CaZn₃S₄ (P3m1, No. 156) was studied in r²SCAN, where its volume of the conventional unit cell equals 166.6 Å³ and its number of formula units Z equals 1.

Within r2SCAN+U+rVV10, FrVOCl₄ (C2, No. 5) is found to have a volume of the conventional unit cell of 381.8 Å³, a number of atoms in the cell of 14 and a volume per atom of 27.27 Å³.

Within MACE-MPA-0 (machine-learned potential), SbNbO₄ (C2/c, No. 15) is found to have a volume of the conventional unit cell of 328.7 Å³ and a number of formula units Z of 4.

CoAuO2 (P63/mmc) was studied in r2SCAN+rVV10, where its volume of the conventional unit cell equals 86.64 Å³ and its number of atoms in the cell equals 8.

PoGa₂Se₄ (I4/m, No. 87) was studied in HSE06, where its volume of the conventional unit cell (14 atoms) equals 391.3 Å³ and its volume per atom equals 27.95 Å³.

Na₂Rh₂ZrO₆ (C2/m, No. 12) was studied in r²SCAN, where its volume of the conventional unit cell equals 268.6 Å³ and its number of atoms in the cell equals 22.

TiBiAl₂O₆ (R3, No. 146) was studied in MACE-MPA-0 (machine-learned potential), where its volume of the conventional unit cell (hexagonal axes, Z = 3) equals 321.5 Å³.

IrIn2 (I4/mcm) was studied in GGA-PBEsol, where its volume of the conventional unit cell (Z = 4) equals 235.7 Å³.

thortveitite-type Mg₂As₂O₇ (C2/m, No. 12) was studied in r2SCAN+U, where its volume of the conventional unit cell equals 259.8 Å³, its number of atoms in the cell equals 22 and its volume per atom equals 11.81 Å³.

Within GGA-PBEsol, SrMgSi (Pnma, No. 62) is found to have a volume of the conventional unit cell (12 atoms) of 296.1 Å³.

FeNi₄ (I4/m, No. 87) was studied in GGA-PBEsol, where its volume of the conventional unit cell equals 105.5 Å³ and its number of atoms in the cell equals 10.

Co₃AlGa₂ (P3̄m1, No. 164) was studied in r²SCAN, where its volume of the conventional unit cell (6 atoms) equals 68.40 Å³.

Zn₂Ge₂AsP₃ (C2, No. 5) was studied in r²SCAN, where its volume of the conventional unit cell (16 atoms) equals 328.2 Å³.

Within r²SCAN, Ba2OI2 (Ibam) is found to have a volume of the conventional unit cell (Z = 4) of 730.2 Å³.

Within r2SCAN+U, PbMnO₃ (P4mm, No. 99) is found to have a volume of the conventional unit cell (Z = 1) of 60.55 Å³.

Within RPBE, ZrTiS₄ (P4̄m2, No. 115) is found to have a volume of the conventional unit cell of 121.0 Å³ and a number of atoms in the cell of 6.

Within MACE-MPA-0 (machine-learned potential), Y₂AgP₂O (C2/m, No. 12) is found to have a volume of the conventional unit cell (Z = 4) of 453.2 Å³ and a volume per atom of 18.88 Å³.

Zr₂N₂S (I4/mmm, No. 139) was studied in r²SCAN (remark: doubtful), where its volume of the conventional unit cell equals 205.9 Å³ and its number of atoms in the cell equals 10.

MoSSe (P3̄m1, No. 164) was studied in r2SCAN+D3(BJ), where its volume of the conventional unit cell equals 229.5 Å³ and its number of formula units Z equals 4.

Within GGA-PBEsol, MoMnAl (I4mm, No. 107) is found to have a volume of the conventional unit cell of 79.12 Å³ and a number of atoms in the cell of 6.

Within r²SCAN, Cs₂Te₄O₉ (I4̄2d, No. 122) is found to have a volume of the conventional unit cell (120 atoms) of 2405 Å³.

Zr₃In₂Al (P4/mmm, No. 123) was studied in GGA-PBEsol, where its volume of the conventional unit cell (6 atoms) equals 122.5 Å³ and its volume per atom equals 20.42 Å³.

Within GGA-PBEsol, Ir₆CoGa₅ (Immm, No. 71) is found to have a volume of the conventional unit cell (24 atoms) of 324.1 Å³.

Sr₂HgGe (Fm3̄m, No. 225) was studied in r²SCAN, where its volume of the conventional unit cell (16 atoms) equals 476.5 Å³.

Within GGA-PBEsol, ZrS (I4₁md, No. 109) is found to have a volume of the conventional unit cell of 137.7 Å³, a number of formula units Z of 4 and a volume per atom of 17.21 Å³.

rock-salt BaS (Fm3̄m, No. 225) was studied in SevenNet-l3i5+D3(BJ) (machine-learned potential), where its volume of the conventional unit cell equals 260.7 Å³ and its number of formula units Z equals 4.

Cr₃TeI₇ (P3m1, No. 156) was studied in r2SCAN+rVV10, where its volume of the conventional unit cell (11 atoms) equals 356.2 Å³ and its volume per atom equals 32.38 Å³.

VMnSi₄ (P4/mmm, No. 123) was studied in GGA-PBE, where its volume of the conventional unit cell equals 73.44 Å³ and its number of formula units Z equals 1.

Sc₂PdGa₂ (Amm2, No. 38) was studied in GGA-PBEsol, where its volume of the conventional unit cell (10 atoms) equals 175.9 Å³.

Within r²SCAN, Ba₂P (Fm3̄m, No. 225) is found to have a volume of the conventional unit cell of 452.9 Å³, a number of formula units Z of 4 and a volume per atom of 37.74 Å³.

Within GGA-PBEsol, RbSnH (P2₁/m, No. 11) is found to have a volume of the conventional unit cell of 175.1 Å³ and a number of atoms in the cell of 6.

HfSi2N4 (Pm) was studied in GGA-PBEsol, where its volume of the conventional unit cell equals 170.9 Å³ and its number of formula units Z equals 2.